Computed values

Ir2 Si3(01-12) (No. 167) by r²SCAN -> work function 4.50 eV
YZnAl (P63/mmc), (0001) surface, ending in Y over ZnAl by r²SCAN -> work function 2.70 eV
Co1 Ge4 Tc1(101) (No. 140), NSP calculation by r²SCAN -> work function 4.41 eV
Ge1 Ni3 Si2 Ti3, (10-10) surface slab, thickness t ≈ 10 Å (ordered-cell indices), Pb substitution at the outermost Si sites by PBEsol -> work function 3.88 eV
Ca2 Cu4 Ga2 La1(110) (No. 12), film thickness 7.8 Å by HSE06 -> work function 3.16 eV
Cd1 K2 Pb1(001) (No. 63), outermost layer K₂Pb, subsurface Cd by r²SCAN -> work function 2.81 eV
orthorhombic MnNiGe (Pnma), (210) surface, ending in Ge over Mn by r²SCAN -> work function 4.76 eV
Ca3 Pt1 Zn3(20-1) (No. 12), outermost layer Ca, subsurface Ca, Ca and Zn by r²SCAN -> work function 2.58 eV
La2YMg2 (I4/mmm), (110) surface by PBEsol -> work function 3.38 eV
Ca1 Rh2 Sn2(001) (No. 129), outermost layer half a plane of Ca, subsurface Rh by r²SCAN -> work function 3.17 eV
As1 Ni1 Pd1(10-10) (No. 189), outermost layer Pd, subsurface As by r²SCAN -> work function 4.77 eV
Ge1 Si1 Ti1(010) (No. 63), outermost layer Ge, subsurface Ti by r²SCAN -> work function 4.16 eV